Computed values

According to r²SCAN+U, La2CuPtO6 [P2_1/c] has an energy above the convex hull of 0.0 meV per atom, a D_calc of 8.31 g/cc and a heat of formation with spin-orbit effects included of -2.356 eV/atom.
According to WC, Ag5Li3 [P4/mmm] has a N(E) within ~0.2 eV of E_F of 0.337 states/eV per atom.
According to DFT-LDA, Pt3Ir2Al [Cmmm] (remark: doubtful: it includes the strain energy of another functional's geometry) has an E_form of -0.27 eV/atom.
At the r²SCAN + SOC level, holes in CaCl2 [P42/mnm] shows a Seebeck coefficient (1e+18 cm⁻³ doping, 600 K) of 693 uV/K, a Seebeck coefficient (1e+19 cm⁻³ doping, 600 K) of 495 uV/K, a Seebeck coefficient (1e+20 cm⁻³ doping, 600 K) of 301 uV/K and a Seebeck coefficient (1e+21 cm⁻³ doping, 600 K) of 139 uV/K.
At the WC level, FePtCu [Imm2] (120° magnetic spiral) shows a net spin moment of 0.00 μB per atom.
According to r²SCAN + SOC, Fr2LiMn3F12 [R-3] has a local orbital moment on Mn for spin quantisation along the a axis of -0.016 Bohr magnetons.
According to r2SCAN meta-GGA, Rh4Zn3Sn [R-3m] has a B_0 of 192 GPa.
According to DFT (PBEsol), TiNi2Si [Fm-3m] has an average volume per atom of 11.7 Å3/atom.
At the r²SCAN+rVV10 with HSE06 band edges level, PtSSe on WTeS shows an electron barrier from WTeS into PtSSe of 0.432 eV.
At the r2SCAN meta-GGA level, Ta4Fe4Si7 [I4/mmm] shows an ω_max of 492 cm⁻¹, an average phonon frequency of 260 cm⁻¹, a Debye temp. (from avg. phonon frequency) of 499 K, a width of the largest phonon bandgap of 0 cm⁻¹, a vibrational zero-point energy of 48.3 meV per atom and a constant-volume specific heat (Cv, 298 K) of 0.283 kJ/(kg K).
According to r²SCAN + SOC, Na4AgBr5 [R-3m] has an E_g (r2SCAN+SOC) of 3.24 eV.
According to rVV10, a sheet of FeCuO [P4/nmm] (layer count 2) (remark: not the ground state) has an energy of cleavage of 0.88 J/m^2.
At the r2SCAN meta-GGA level, BaCu8P4 [I4/m] shows an average interband contribution to Im(ε) in the 800–2500 nm range of 12.
At the r2SCAN meta-GGA level, CoHf2N2 [I4/mmm] shows a shear modulus of 169 GPa, an E of 417 GPa, a Poisson's ratio of 0.23, a D_calc of 12.6 g/cc, a bulk modulus B of 256 GPa and an A^U of 0.21.
According to r²SCAN with HSE06 band edges, N vacancy in Ca4(CN2)N2 [Pnma] (site 4c at 0.5 0.25 0.62, in the growth that favours it most) (remark: further charges may be stable) has a defect formation energy at the valence band maximum (q = +2) of -1.76 eV and a defect formation energy at the valence band maximum (q = +1) of -0.60 eV.
According to r2SCAN meta-GGA, CeAsP4 [P2_1/m] has a net spin moment of 0.17 μB per atom.
According to DFT (PBEsol), CsRb2Na15As6 [P31m] has a max. Γ phonon freq. (computed cell) of 221.6 cm⁻¹ and an energy of mixing ΔE_mix (reference states: RbNa5As2 and CsNa5As2, both in space group P3m1) of 1.438 meV per atom.
At the r2SCAN meta-GGA level, CaLaAuGe [F-43m] shows an imaginary part of the interband dielectric function at 3 eV of 8.2 and an imaginary part of the interband dielectric function at 5 eV of 5.8.
According to r2SCAN meta-GGA, In on ZnTe(110) has an areal energy density of the interface of 0.09 J/m^2.
At the HSE06 hybrid DFT level, nitrogen substituting for sulfur in discandium trisulfide [P-1] (2i site at (0.34, 0.62, 0.12)) shows a (+1/-1) level relative to the valence band maximum of 0.37 eV and a (+1/-1) level's depth below the conduction band minimum of 1.87 eV.
At the DFT (PBEsol) level, MnZnF4 [C2/c] shows a lowest Γ-point phonon frequency excluding acoustic modes (imaginary reported as negative) of -48.66 cm⁻¹.
At the r2SCAN meta-GGA level, WMoRu6 [P-6m2] shows a λ at the reflectance dip of 700 nm and a reflectivity at the dip wavelength of 61 %.
At the r²SCAN+U level, Co2O(PO4) [C2/c] (temp. 300 K) shows a lattice contribution to the thermal conductivity of 6.5 W/mK, a lattice thermal conductivity κ_l in the absence of isotopic disorder of 6.5 W/mK, a lattice thermal conductivity at a grain size of 100 nm of 4.8 W/mK, a phononic thermal diffusivity of 2.4 mm²/s, an isochoric volumetric heat capacity of 2.66 MJ/(m³ K) and a heat-capacity-weighted anharmonic linewidth-to-frequency ratio in percent of 2.0.
According to DFT-LDA, ordered Cr3Sn0.5Si0.5 [P3] has a theoretical band gap E_g of 0.00 eV.
At the r²SCAN with HSE06 band edges level, iron substituting for zinc in LaZnSbO [P4/nmm] shows a (+1/0) level relative to the valence band maximum of 0.05 eV, a (+1/0) level's depth below the conduction band minimum of 0.53 eV and a (0/-1) level relative to the valence band maximum of 0.48 eV.
At the DD-RSH-CAM level, the neutral chromium vacancy in sodium chromate(VI) [I-42m] (calculated in a cell of 28 atoms) shows a theoretical max. energy gap near E_F of 5.627 eV, a theoretical E_LUMO − E_HOMO of 5.627 eV, a net magnetic moment of the simulation cell (spin only) of 6 Bohr magnetons and a largest local spin magnetic moment μ_spin of 1.341 Bohr magnetons.
According to DFT (PBEsol), antiperovskite Sr3PbO (-2% isotropic strain within the (110) plane) has an elastic strain energy of 7.618 meV per atom and an average in-plane stress (σ_xx + σ_yy)/2 (tensile > 0) of -2.372 GPa.
At the r2SCAN meta-GGA level, disilicon dinitride oxide [Cmc2_1] (under +2.4% shear between [100] and [010]) shows a theoretical band gap E_g of 5.62 eV.
At the PET-MAD-S 1.6 (machine-learned potential) level, YScInN3 [P3m1] (-2.25% isotropic strain within the (10-10) plane) shows an elastic strain energy of 15.66 meV per atom and an average in-plane stress (σ_xx + σ_yy)/2 (tensile > 0) of -9.100 GPa.
According to r2SCAN meta-GGA, La3O2N [Fddd] has a 400–700 nm absorption cross section per volume of a sphere in water in the small-particle limit of 47 μm²/μm³ and a 700–1350 nm absorption cross section per volume of a sphere in water in the small-particle limit of 4.5 μm²/μm³.
According to r²SCAN+rVV10, Ag (110)/IrSb3 (110) has a shortest interatomic distance across the interface of 2.63 angstrom.
At the r²SCAN + SOC level, electrons in potassium hydrogen phosphoramidate [P2_1/c] shows a Seebeck coefficient (1e+18 cm⁻³ doping, 600 K) of -509 uV/K, a Seebeck coefficient (1e+19 cm⁻³ doping, 600 K) of -313 uV/K and a Seebeck coefficient (1e+20 cm⁻³ doping, 600 K) of -136 uV/K.